DFT results

Task: estimate the DFT (r2SCAN) result for La3Cu4Zn4 (Immm).
Answer: free-carrier plasma energy without interband screening 4.27 eV, lowest principal unscreened plasma frequency 3.55 eV, energy of the lowest-lying plasmon 12.11 eV, plasmonic quality factor −ε1/ε2 at 633 nm 1.0, solar absorptance of an opaque sample 29 % and daylight transmittance of a 10 nm film 36 %

Task: estimate the DFT (r2SCAN) result for SnTaS2 (P-6m2).
Answer: free-carrier plasma energy without interband screening 4.58 eV, lowest principal unscreened plasma frequency 2.45 eV, energy of the lowest-lying plasmon 19.85 eV, plasmonic quality factor −ε1/ε2 at 633 nm 0.22, solar absorptance of an opaque sample 49 % and daylight transmittance of a 10 nm film 47 %

Q: What does DFT (r2SCAN) give for ordered FeGe0.5Si0.5 (P4/mmm)?
A: The free-carrier plasma energy without interband screening is 3.80 eV, the lowest principal unscreened plasma frequency is 3.65 eV, the energy of the lowest-lying plasmon is 23.13 eV, the solar absorptance of an opaque sample is 48 %, the daylight transmittance of a 10 nm film is 22 % and the spectral width of the indefinite-permittivity range is 0.00 eV.

Q: What does DFT (r2SCAN) give for MoPdP2 (P63/mmc)?
A: The free-carrier plasma energy without interband screening is 3.16 eV, the lowest principal unscreened plasma frequency is 2.98 eV, the energy of the lowest-lying plasmon is 20.57 eV, the solar absorptance of an opaque sample is 50 %, the daylight transmittance of a 10 nm film is 22 % and the spectral width of the indefinite-permittivity range is 0.00 eV.

Q: What does DFT (r2SCAN) give for BaPtZn2 (R-3m)?
A: The free-carrier plasma energy without interband screening is 4.72 eV, the lowest principal unscreened plasma frequency is 2.39 eV, the energy of the lowest-lying plasmon is 10.17 eV, the plasmonic quality factor −ε1/ε2 at 633 nm is 0.55, the solar absorptance of an opaque sample is 41 % and the daylight transmittance of a 10 nm film is 42 %.

Task: estimate the DFT (r2SCAN) result for Ti2FeCo (P4/mmm).
Answer: free-carrier plasma energy without interband screening 4.84 eV, lowest principal unscreened plasma frequency 4.76 eV, energy of the lowest-lying plasmon 15.79 eV, solar absorptance of an opaque sample 46 %, daylight transmittance of a 10 nm film 19 % and spectral width of the indefinite-permittivity range 0.00 eV

Task: estimate the DFT (r2SCAN) result for IrCu4Zn5 (P4/mmm).
Answer: free-carrier plasma energy without interband screening 6.98 eV, lowest principal unscreened plasma frequency 5.45 eV, energy of the lowest-lying plasmon 13.90 eV, plasmonic quality factor −ε1/ε2 at 633 nm 1.3, solar absorptance of an opaque sample 26 % and daylight transmittance of a 10 nm film 37 %

Q: What does DFT (r2SCAN) give for ScZnAl (Imma)?
A: The free-carrier plasma energy without interband screening is 4.91 eV, the lowest principal unscreened plasma frequency is 4.79 eV, the energy of the lowest-lying plasmon is 14.27 eV, the plasmonic quality factor −ε1/ε2 at 633 nm is 0.18, the solar absorptance of an opaque sample is 41 % and the daylight transmittance of a 10 nm film is 30 %.

Q: What does DFT (r2SCAN) give for La2CuZn5 (Cmcm)?
A: The free-carrier plasma energy without interband screening is 3.22 eV, the lowest principal unscreened plasma frequency is 2.49 eV, the energy of the lowest-lying plasmon is 12.40 eV, the plasmonic quality factor −ε1/ε2 at 633 nm is 0.44, the solar absorptance of an opaque sample is 34 % and the daylight transmittance of a 10 nm film is 27 %.

Task: estimate the DFT (r2SCAN) result for RhAl6 (Cmcm).
Answer: free-carrier plasma energy without interband screening 4.83 eV, lowest principal unscreened plasma frequency 4.42 eV, energy of the lowest-lying plasmon 17.52 eV, plasmonic quality factor −ε1/ε2 at 633 nm 0.25, solar absorptance of an opaque sample 30 % and daylight transmittance of a 10 nm film 11 %

Q: What does DFT (r2SCAN) give for Sr2Pt4InAs3 (P-4m2)?
A: The free-carrier plasma energy without interband screening is 4.17 eV, the lowest principal unscreened plasma frequency is 3.06 eV, the energy of the lowest-lying plasmon is 13.71 eV, the plasmonic quality factor −ε1/ε2 at 633 nm is 0.21, the solar absorptance of an opaque sample is 44 % and the daylight transmittance of a 10 nm film is 39 %.

Q: What does DFT (r2SCAN) give for LaPd2SnBi (P4/nmm)?
A: The free-carrier plasma energy without interband screening is 4.64 eV, the lowest principal unscreened plasma frequency is 3.99 eV, the energy of the lowest-lying plasmon is 11.52 eV, the plasmonic quality factor −ε1/ε2 at 633 nm is 0.04, the solar absorptance of an opaque sample is 45 % and the daylight transmittance of a 10 nm film is 34 %.